DFT results

## BaAg2GeSeS3 (space group P1)
r²SCAN+rVV10 and r²SCAN results
hole–LO-phonon Fröhlich coupling α_h: 1.27
binding energy of the hole polaron: 28 meV
effective mass of the hole polaron: 0.56 m0
average LO phonon energy: 22 meV

## tetragonal magnesium indium sulfide (001) surface (space group No. 91)
r2SCAN results
surface energy γ: 0.56 J/m2